[r2SCAN] TiTa3Ru4 in Pmmm: Ti-site Vzz = -0.63 ×10²¹ V/m², (Vxx − Vyy)/Vzz at the Ti site = 0.20, unsigned quadrupole coupling constant (QCC) of Ti = 3.77 MHz, highest NQR transition frequency for Ti = 0.805 MHz